Simulation summary

Within r2SCAN, monoclinic Al3Pt2Sr (#12) is found to have an energy above hull of 43 meV/atom, a cohesive energy of 4.95 eV/atom, a states at Fermi level of 0.32 per eV per atom, an unenhanced Sommerfeld coefficient of 4.56 mJ/(mol K²), a density of 8.10 g/cm³ and a formation energy with spin-orbit coupling of -0.949 eV/atom.
AuAl with Zn on 5 of 12 Au sites and Ga on 6 of 12 Al sites was studied in r2SCAN (remark: it fails the test of stability), where its volume change on forming from the elements equals 2.05 %, its heat of formation equals -0.159 eV/atom and its energy above competing phases equals 0.13 eV/atom.
Within PBEsol+DMFT, the (110) facet of tetragonal RuCrNb2 (#123) (d_slab = 8.7 Å) is found to have an electronic heat capacity coefficient γ of 17.024 mJ/(mol K²).
Within PBEsol+DMFT, the (110) facet of tetragonal RuMn4Nb5 (#123) (d_slab = 4.3 Å) is found to have an electronic heat capacity coefficient γ of 57.26 mJ/(mol K²).
alpha-magnesium pyrovanadate (Mg2V2O7) was studied in r2SCAN, where its vibrational entropy (50 K) equals 7 J/(mol K), its vibrational entropy (100 K) equals 34 J/(mol K), its vibrational entropy (200 K) equals 110 J/(mol K), its vibrational entropy (298 K) equals 179 J/(mol K), its vibrational entropy (600 K) equals 336 J/(mol K) and its vibrational entropy (1000 K) equals 466 J/(mol K). Measurements on Mg2V2O7 (phase not stated) find a standard entropy of 200.1 J/(mol K) (298 K).
orthorhombic ZnMgO2 (#26) was studied in r2SCAN, where its vibrational entropy (50 K) equals 4.0 J/(mol K), its vibrational entropy (100 K) equals 16.8 J/(mol K), its vibrational entropy (200 K) equals 46.4 J/(mol K), its vibrational entropy (298 K) equals 73.2 J/(mol K), its vibrational entropy (600 K) equals 133.2 J/(mol K) and its vibrational entropy (1000 K) equals 182.0 J/(mol K).
Within r2SCAN, TaNbSb4 (Cm) is found to have an energy above hull of 0.0 meV/atom, a cohesive energy of 4.34 eV/atom, a states at Fermi level of 0.11 per eV per atom, an unenhanced Sommerfeld coefficient of 1.62 mJ/(mol K²), a density of 9.23 g/cm³ and a formation energy with spin-orbit coupling of -0.249 eV/atom.
monoclinic CrAuS4 (#10) was studied in r2SCAN, where its vibrational entropy (50 K) equals 13.8 J/(mol K), its vibrational entropy (100 K) equals 45.0 J/(mol K), its vibrational entropy (200 K) equals 109.2 J/(mol K), its vibrational entropy (298 K) equals 158.4 J/(mol K), its vibrational entropy (600 K) equals 256.2 J/(mol K) and its vibrational entropy (1000 K) equals 331.2 J/(mol K).
Sr2Pd4Sb3 (Cmce) was studied in r2SCAN, where its energy above hull equals 79 meV/atom, its cohesive energy equals 3.84 eV/atom, its states at Fermi level equals 0.34 per eV per atom, its unenhanced Sommerfeld coefficient equals 7.29 mJ/(mol K²), its density equals 8.06 g/cm³ and its formation energy with spin-orbit coupling equals -0.765 eV/atom.
amorphous Mo57W43 was studied in r2SCAN (remark: a learned potential made the glass; some cells are partly ordered), where its vibrational entropy at 300 K equals 4.27 k_B per atom and its zero-point energy equals 28.5 meV/atom.
Within r2SCAN, Cu3GaS4 (I-42m) is found to have an energy above hull of 0.0 meV/atom, a cohesive energy of 3.80 eV/atom, a states at Fermi level of 0.73 per eV per atom, an unenhanced Sommerfeld coefficient of 13.84 mJ/(mol K²) and a density of 4.50 g/cm³.
rhombohedral Ni3PtS6 (#155) was studied in PBEsol+DMFT, where its electronic heat capacity coefficient γ equals 15.74 mJ/(mol K²).
Within PBEsol+DMFT, hexagonal InMo2C (#194) is found to have an electronic heat capacity coefficient γ of 6.424 mJ/(mol K²).
tetragonal AlZnRh2 (#123) was studied in PBEsol+DMFT, where its electronic heat capacity coefficient γ equals 2.896 mJ/(mol K²).
Within r2SCAN+rVV10, orthorhombic C8H4CuN2O4 (#62) is found to have an isochoric heat capacity (50 K) of 46 J/(mol K), an isochoric heat capacity (100 K) of 97 J/(mol K), an isochoric heat capacity (200 K) of 162 J/(mol K), an isochoric heat capacity (298 K) of 215 J/(mol K), an isochoric heat capacity (600 K) of 329 J/(mol K) and an isochoric heat capacity (1000 K) of 395 J/(mol K).
trigonal FeMn2V3 (#164) (double counting: fixed, bands: pbesol, kelvin: 600) was studied in PBEsol+DMFT at 600 K with a fixed double counting, where its magnetic ions' share of the states at the poorer edge of the gap by DMFT, taken as 0 if there is no gap or a wide band sets it equals 0.00 % and its electronic heat capacity coefficient by DMFT equals 17.4 mJ/(mol K²).